Computed values

We ran DFT-PBEsol on ordered Mg$_{0.6}$Zn$_{0.4}$S$_{0.6}$Se$_{0.4}$ [R3m] (on the lattice of Cd3Zn2S3Se2) (remark: without LO-TO splitting) and found that its highest-frequency Γ mode without LO–TO splitting is 360 cm^-1.
When HfTa$_3$CN$_3$ [Amm2] is calculated with SevenNet-l3i5 (machine-learned potential) (remark: without LO-TO splitting), the highest-frequency Γ mode without LO–TO splitting is 648 cm^-1.